First-principles data

r²SCAN gives RhPtP [F$\bar{4}$3m] an energy above the hull (EAH) of 72 meV/atom, a cohesive energy E$_c$ of 5.43 eV/atom, a density of states at the Fermi energy of 0.70 per eV per atom, a Sommerfeld constant without mass enhancement of 4.98 mJ/(mol K²), a mass density of 12.45 g/cm3 and a heat of formation with spin-orbit effects included of -0.579 eV/atom. PBEsol+DMFT predicts that V$_2$AlC [R$\bar{3}$m] has a Sommerfeld coefficient of 10.204 mJ/(mol K²). In experiments on V2AlC (MAX phase, P63/mmc), the Sommerfeld coefficient is 9.08 mJ/(mol K²) (low-temperature heat capacity). r2SCAN+U gives kieserite-type NiSeO$_4$·H$_2$O a constant-volume heat capacity (Cv, 50 K) of 20.7 J/(mol K), a constant-volume heat capacity (Cv, 100 K) of 56.7 J/(mol K), a constant-volume heat capacity (Cv, 200 K) of 107.1 J/(mol K), a constant-volume heat capacity (Cv, 298 K) of 136.8 J/(mol K), a constant-volume heat capacity (Cv, 600 K) of 179.1 J/(mol K) and a constant-volume heat capacity (Cv, 1000 K) of 198.9 J/(mol K). r2SCAN+rVV10 gives non-crystalline tantalum yttrium zirconium oxide (Ta$_{0.8}$Y$_{0.14}$Zr$_{0.06}$O$_{2.33}$) (remark: a learned potential made the glass) a S$_{vib}$(300 K) of 2.45 k_B per atom and a vibrational zero-point energy of 70.8 meV/atom. r²SCAN predicts that Sc$_3$ZnN [Cmmm] has an energy above the hull (EAH) of 78 meV/atom, a cohesive energy E$_c$ of 4.70 eV/atom, a density of states at the Fermi energy of 0.37 per eV per atom, a Sommerfeld constant without mass enhancement of 4.40 mJ/(mol K²) and a mass density of 4.19 g/cm3. PBEsol+DMFT predicts that Zr$_4$CoPd [P4/mmm] (on the lattice of Ti4CoPd) has a Sommerfeld coefficient of 14.388 mJ/(mol K²). PBEsol+DMFT predicts that Fe4PtMn3 [C2/m] has a Sommerfeld coefficient of 69.064 mJ/(mol K²). r²SCAN gives Y3Rh2PdIn3 [P-62m] an energy above the hull (EAH) of 6 meV/atom, a cohesive energy E$_c$ of 4.69 eV/atom, a density of states at the Fermi energy of 0.57 per eV per atom, a Sommerfeld constant without mass enhancement of 12.15 mJ/(mol K²) and a mass density of 8.00 g/cm3. r²SCAN predicts that La2PN [P2/c] has a S$_{vib}$ at 50 K of 14.4 J/(mol K), a S$_{vib}$ at 100 K of 42.8 J/(mol K), a S$_{vib}$ at 200 K of 92.0 J/(mol K), a S$_{vib}$ at 298 K of 126.8 J/(mol K), a S$_{vib}$ at 600 K of 192.8 J/(mol K) and a S$_{vib}$ at 1000 K of 243.2 J/(mol K). r²SCAN predicts that BaHf$_4$(PO$_4$)$_6$ [R$\bar{3}$] has a S$_{vib}$ at 50 K of 63 J/(mol K), a S$_{vib}$ at 100 K of 189 J/(mol K), a S$_{vib}$ at 200 K of 434 J/(mol K), a S$_{vib}$ at 298 K of 640 J/(mol K), a S$_{vib}$ at 600 K of 1110 J/(mol K) and a S$_{vib}$ at 1000 K of 1512 J/(mol K). PBEsol+DMFT predicts that Hf$_2$VS$_6$ [R$\bar{3}$] has a Sommerfeld coefficient of 46.341 mJ/(mol K²). r2SCAN+rVV10 predicts that non-crystalline SiLaAlON (25.1 at.% Si, 10 at.% La, 6.7 at.% Al, 23.8 at.% O and 34.3 at.% N) (remark: a learned potential made the glass) has a S$_{vib}$(300 K) of 1.78 k_B per atom and a vibrational zero-point energy of 93.7 meV/atom. PBEsol+DMFT gives BaFe2C2 [I4/mmm] (-3% biaxial strain in the (001) plane) a Sommerfeld coefficient of 14.155 mJ/(mol K²). r2SCAN+rVV10 gives SrCa$_2$YTe$_4$ [P2/m] an energy above the hull (EAH) of 37 meV/atom, a cohesive energy E$_c$ of 4.42 eV/atom, a density of states at the Fermi energy of 0.29 per eV per atom, a Sommerfeld constant without mass enhancement of 5.36 mJ/(mol K²), a mass density of 4.97 g/cm3 and a heat of formation with spin-orbit effects included of -1.822 eV/atom. r²SCAN predicts that Y$_2$Pd$_3$In$_5$ [Cmc2$_1$] has an energy above the hull (EAH) of 15 meV/atom, a cohesive energy E$_c$ of 3.98 eV/atom, a density of states at the Fermi energy of 0.44 per eV per atom, a Sommerfeld constant without mass enhancement of 10.4 mJ/(mol K²) and a mass density of 8.28 g/cm3. PBEsol+DMFT gives the Ru$_3$CoNi$_2$(010) surface [Cm] (3.9 Å film) a Sommerfeld coefficient of 63.84 mJ/(mol K²). r²SCAN predicts that Y$_3$Co$_2$Pt [P4/mmm] has an energy above the hull (EAH) of 56 meV/atom, a cohesive energy E$_c$ of 5.09 eV/atom, a density of states at the Fermi energy of 0.39 per eV per atom, a Sommerfeld constant without mass enhancement of 5.46 mJ/(mol K²), a mass density of 8.00 g/cm3 and a heat of formation with spin-orbit effects included of -0.498 eV/atom. r²SCAN predicts that HfVFe [Imma] has an energy above the hull (EAH) of 0.0 meV/atom, a cohesive energy E$_c$ of 5.39 eV/atom, a density of states at the Fermi energy of 0.61 per eV per atom, a Sommerfeld constant without mass enhancement of 4.29 mJ/(mol K²), a mass density of 10.33 g/cm3 and a heat of formation with spin-orbit effects included of -0.160 eV/atom. PBEsol gives MgNbGa$_2$ [P4/mmm] a lowest Γ-point phonon frequency excluding acoustic modes (imaginary reported as negative) of 142.0 cm-1, a mean linear thermal expansivity at 300 K of 13.47 ppm/°C, a Gruneisen gamma at 300 K of 1.836, an isobaric heat capacity at 300 K of 96.76 J/(mol K) and an entropy (298.15 K) of 128.88 J/(mol K). r²SCAN predicts that Ti2Mo3Si4 [Pnma] has a cohesive energy E$_c$ of 5.60 eV/atom, a density of states at the Fermi energy of 0.59 per eV per atom, a Sommerfeld constant without mass enhancement of 12.42 mJ/(mol K²) and a mass density of 6.26 g/cm3. r²SCAN gives HfTiSi$_2$O$_8$ [I$\bar{4}$m2] a S$_{vib}$ at 50 K of 5 J/(mol K), a S$_{vib}$ at 100 K of 31 J/(mol K), a S$_{vib}$ at 200 K of 104 J/(mol K), a S$_{vib}$ at 298 K of 174 J/(mol K), a S$_{vib}$ at 600 K of 337 J/(mol K) and a S$_{vib}$ at 1000 K of 478 J/(mol K). PBEsol+DMFT predicts that the (1 0 0) face of tetragonal Y2RuF2 [I4/mmm] (3.5-Å-thick slab) has a Sommerfeld coefficient of 3.370 mJ/(mol K²). r2SCAN+rVV10 predicts that non-crystalline gallium tin oxide (Sn/(Ga+Sn) = 0.26) (remark: a learned potential made the glass) has a S$_{vib}$(300 K) of 2.29 k_B per atom and a vibrational zero-point energy of 70.8 meV/atom. r²SCAN predicts that HfTiAs$_2$Te$_2$ [Imm2] has an energy above the hull (EAH) of 33 meV/atom, a cohesive energy E$_c$ of 4.37 eV/atom, a density of states at the Fermi energy of 0.12 per eV per atom, a Sommerfeld constant without mass enhancement of 1.68 mJ/(mol K²), a mass density of 8.16 g/cm3 and a heat of formation with spin-orbit effects included of -0.814 eV/atom.